Simulation summary

Ti₂Co₃RhIn₂ (space group Pn3̄m, #224), double counting: fixed, bands: r2scan, kelvin: 600 / r²SCAN+DMFT at 600 K with a fixed double counting, paramagnetic / paramagnet's gap by DMFT 0.0 eV / paramagnet's largest lasting local moment along one axis by DMFT 0.52 μB / largest instantaneous local moment along one axis by DMFT 1.54 μB
SrMnWO₆ (space group P1̄, #2) / r²SCAN+U / calculated band gap 1.1 eV
CsBiSnTe₃ (space group P2₁/m, #11) / r²SCAN+rVV10 / electrons per atom (filled shells, Cs 5p) 6.0 / band centre from the valence band top (filled shells, Cs 5p) -9.06 eV / electrons per atom (filled shells, Bi 6s) 2.0 / band centre from the valence band top (filled shells, Bi 6s) -10.70 eV / electrons per atom (filled shells, Bi 6p) 2.5 / electrons per atom (filled shells, Sn 5s) 1.7
Na₃U₂TiN₆ (space group C2/m, #12) / DFT (r2SCAN) / bulk over shear modulus 2.23 / longitudinal sound speed 5.07 km/s / transverse sound speed 2.69 km/s / mean sound speed 3.00 km/s / Debye temperature 375 K / minimum lattice thermal conductivity 1.0 W/(m K)